a dielectric-dependent hybrid+SOC gives BaSn0.5Ti0.5O3/Y0.5Bi0.5ScO3 on Y0.5Bi0.5ScO3(001) (remark: this method failed a lab check: barrier for electrons) an electron barrier from BaSn$_{0.5}$Ti$_{0.5}$O$_{3}$ into Y$_{0.5}$Bi$_{0.5}$ScO$_{3}$ of 0.583 eV.
HSE06+SOC gives the interface of In$_{0.3125}$Ga$_{0.6875}$P with GaAs$_{0.8125}$Sb$_{0.1875}$, pseudomorphic on GaAs(001) an electron barrier from In$_{0.3125}$Ga$_{0.6875}$P into GaAs$_{0.8125}$Sb$_{0.1875}$ of -0.271 eV, a hole barrier from In$_{0.3125}$Ga$_{0.6875}$P into GaAs$_{0.8125}$Sb$_{0.1875}$ of -0.700 eV, a theoretical E$_{g}$(In$_{0.3125}$Ga$_{0.6875}$P) of 1.960 eV and a theoretical E$_{g}$(GaAs$_{0.8125}$Sb$_{0.1875}$) of 0.989 eV.
HSE06+SOC predicts that the interface of In$_{0.125}$Al$_{0.875}$N with Al$_{0.1875}$Ga$_{0.8125}$N, pseudomorphic on AlN(0001) has an electron barrier from In$_{0.125}$Al$_{0.875}$N into Al$_{0.1875}$Ga$_{0.8125}$N of -0.362 eV, a theoretical E$_{g}$(In$_{0.125}$Al$_{0.875}$N) of 4.462 eV and a theoretical E$_{g}$(Al$_{0.1875}$Ga$_{0.8125}$N) of 3.693 eV.
a dielectric-dependent hybrid+SOC predicts that the interface of PbTiO$_{3}$ with LaGaO$_{3}$, pseudomorphic on LaGaO$_{3}$(001) (remark: this method failed a lab check: barrier for electrons) has an electron barrier from PbTiO$_{3}$ into LaGaO$_{3}$ of 2.230 eV.
HSE06+SOC gives the interface of AlAs with GaAs$_{0.75}$Sb$_{0.25}$, pseudomorphic on In$_{0.75}$Al$_{0.25}$P(001) an electron barrier from AlAs into GaAs$_{0.75}$Sb$_{0.25}$ of -0.198 eV, a hole barrier from AlAs into GaAs$_{0.75}$Sb$_{0.25}$ of -0.781 eV, a theoretical E$_{g}$(AlAs) of 1.809 eV and a theoretical E$_{g}$(GaAs$_{0.75}$Sb$_{0.25}$) of 0.831 eV.
HSE06+SOC predicts that the interface of Si$_{0.46875}$Ge$_{0.46875}$Sn$_{0.0625}$ with Si$_{0.125}$Ge$_{0.875}$, pseudomorphic on Si$_{0.5}$Ge$_{0.5}$(001) has an electron barrier from Si$_{0.46875}$Ge$_{0.46875}$Sn$_{0.0625}$ into Si$_{0.125}$Ge$_{0.875}$ of 0.184 eV, a hole barrier from Si$_{0.46875}$Ge$_{0.46875}$Sn$_{0.0625}$ into Si$_{0.125}$Ge$_{0.875}$ of -0.224 eV, a theoretical E$_{g}$(Si$_{0.46875}$Ge$_{0.46875}$Sn$_{0.0625}$) of 0.817 eV and a theoretical E$_{g}$(Si$_{0.125}$Ge$_{0.875}$) of 0.777 eV.
HSE06+SOC gives the interface of Al$_{0.75}$Ga$_{0.25}$As with AlAs$_{0.5625}$P$_{0.4375}$, pseudomorphic on AlAs$_{0.5625}$P$_{0.4375}$(001) an electron barrier from Al$_{0.75}$Ga$_{0.25}$As into AlAs$_{0.5625}$P$_{0.4375}$ of -0.214 eV, a hole barrier from Al$_{0.75}$Ga$_{0.25}$As into AlAs$_{0.5625}$P$_{0.4375}$ of 0.411 eV, a theoretical E$_{g}$(Al$_{0.75}$Ga$_{0.25}$As) of 1.841 eV and a theoretical E$_{g}$(AlAs$_{0.5625}$P$_{0.4375}$) of 2.038 eV.
HSE06+SOC predicts that the interface of In$_{0.125}$Al$_{0.875}$As with In$_{0.5625}$Ga$_{0.4375}$P, pseudomorphic on GaAs(110) has an electron barrier from In$_{0.125}$Al$_{0.875}$As into In$_{0.5625}$Ga$_{0.4375}$P of -0.003 eV, a hole barrier from In$_{0.125}$Al$_{0.875}$As into In$_{0.5625}$Ga$_{0.4375}$P of 0.041 eV, a theoretical E$_{g}$(In$_{0.125}$Al$_{0.875}$As) of 1.813 eV and a theoretical E$_{g}$(In$_{0.5625}$Ga$_{0.4375}$P) of 1.851 eV.
HSE06+SOC predicts that the interface of Hg$_{0.1875}$Zn$_{0.8125}$Te with Zn$_{0.25}$Cd$_{0.75}$Se$_{0.6875}$Te$_{0.3125}$, pseudomorphic on Hg$_{0.1875}$Zn$_{0.8125}$Te(001) has an electron barrier from Hg$_{0.1875}$Zn$_{0.8125}$Te into Zn$_{0.25}$Cd$_{0.75}$Se$_{0.6875}$Te$_{0.3125}$ of -0.661 eV, a hole barrier from Hg$_{0.1875}$Zn$_{0.8125}$Te into Zn$_{0.25}$Cd$_{0.75}$Se$_{0.6875}$Te$_{0.3125}$ of 0.455 eV, a theoretical E$_{g}$(Hg$_{0.1875}$Zn$_{0.8125}$Te) of 1.444 eV and a theoretical E$_{g}$(Zn$_{0.25}$Cd$_{0.75}$Se$_{0.6875}$Te$_{0.3125}$) of 1.238 eV.
HSE06+SOC gives the interface of Ge with Si$_{0.25}$Ge$_{0.6875}$Sn$_{0.0625}$, pseudomorphic on Si(110) an electron barrier from Ge into Si$_{0.25}$Ge$_{0.6875}$Sn$_{0.0625}$ of -0.165 eV and a theoretical E$_{g}$(Ge) of 0.173 eV.
HSE06+SOC predicts that the interface of Si$_{0.71875}$Ge$_{0.28125}$ with Si$_{0.96875}$Ge$_{0.03125}$, pseudomorphic on Ge(110) has an electron barrier from Si$_{0.71875}$Ge$_{0.28125}$ into Si$_{0.96875}$Ge$_{0.03125}$ of -0.152 eV, a hole barrier from Si$_{0.71875}$Ge$_{0.28125}$ into Si$_{0.96875}$Ge$_{0.03125}$ of 0.113 eV, a theoretical E$_{g}$(Si$_{0.71875}$Ge$_{0.28125}$) of 0.848 eV and a theoretical E$_{g}$(Si$_{0.96875}$Ge$_{0.03125}$) of 0.809 eV.
HSE06+SOC predicts that the interface of In$_{0.6875}$Al$_{0.3125}$As$_{0.5625}$P$_{0.4375}$ with In$_{0.9375}$Ga$_{0.0625}$P, pseudomorphic on InP(110) has an electron barrier from In$_{0.6875}$Al$_{0.3125}$As$_{0.5625}$P$_{0.4375}$ into In$_{0.9375}$Ga$_{0.0625}$P of -0.161 eV, a hole barrier from In$_{0.6875}$Al$_{0.3125}$As$_{0.5625}$P$_{0.4375}$ into In$_{0.9375}$Ga$_{0.0625}$P of 0.129 eV, a theoretical E$_{g}$(In$_{0.6875}$Al$_{0.3125}$As$_{0.5625}$P$_{0.4375}$) of 1.382 eV and a theoretical E$_{g}$(In$_{0.9375}$Ga$_{0.0625}$P) of 1.351 eV.
a dielectric-dependent hybrid+SOC predicts that Ba0.5Sr0.5Sn0.5Ti0.5O3/YLuO3 on Ba0.5Sr0.5Sn0.5Ti0.5O3(001) (remark: this method failed a lab check: barrier for electrons) has an electron barrier from Ba$_{0.5}$Sr$_{0.5}$Sn$_{0.5}$Ti$_{0.5}$O$_{3}$ into YLuO$_{3}$ of 1.868 eV.
HSE06+SOC gives the interface of Hg$_{0.3125}$Cd$_{0.6875}$S$_{0.875}$Se$_{0.125}$ with Zn$_{0.4375}$Cd$_{0.5625}$S$_{0.6875}$Te$_{0.3125}$, pseudomorphic on InP(001) an electron barrier from Hg$_{0.3125}$Cd$_{0.6875}$S$_{0.875}$Se$_{0.125}$ into Zn$_{0.4375}$Cd$_{0.5625}$S$_{0.6875}$Te$_{0.3125}$ of 0.732 eV and a theoretical E$_{g}$(Hg$_{0.3125}$Cd$_{0.6875}$S$_{0.875}$Se$_{0.125}$) of 1.34 eV.
HSE06+SOC predicts that the interface of In$_{0.25}$Al$_{0.75}$As$_{0.6875}$Sb$_{0.3125}$ with In$_{0.5}$Ga$_{0.5}$As, pseudomorphic on InP(001) has an electron barrier from In$_{0.25}$Al$_{0.75}$As$_{0.6875}$Sb$_{0.3125}$ into In$_{0.5}$Ga$_{0.5}$As of -0.900 eV, a hole barrier from In$_{0.25}$Al$_{0.75}$As$_{0.6875}$Sb$_{0.3125}$ into In$_{0.5}$Ga$_{0.5}$As of -0.018 eV, a theoretical E$_{g}$(In$_{0.25}$Al$_{0.75}$As$_{0.6875}$Sb$_{0.3125}$) of 1.570 eV and a theoretical E$_{g}$(In$_{0.5}$Ga$_{0.5}$As) of 0.652 eV.
HSE06+SOC predicts that the interface of AlAs$_{0.9375}$Sb$_{0.0625}$ with Al$_{0.375}$Ga$_{0.625}$As, pseudomorphic on Al$_{0.375}$Ga$_{0.625}$As(001) has an electron barrier from AlAs$_{0.9375}$Sb$_{0.0625}$ into Al$_{0.375}$Ga$_{0.625}$As of 0.222 eV, a hole barrier from AlAs$_{0.9375}$Sb$_{0.0625}$ into Al$_{0.375}$Ga$_{0.625}$As of -0.202 eV, a theoretical E$_{g}$(AlAs$_{0.9375}$Sb$_{0.0625}$) of 1.787 eV and a theoretical E$_{g}$(Al$_{0.375}$Ga$_{0.625}$As) of 1.807 eV.